First-principles data

[DFT-HSE06] C9H16N2O3 (P-1): calculated electronic band gap = 5.44 eV
[DFT-r2SCAN] cubic YMg3 (Pm-3m, cubic): Y 4d partial density of states at the Fermi level per eV per Y atom = 2.56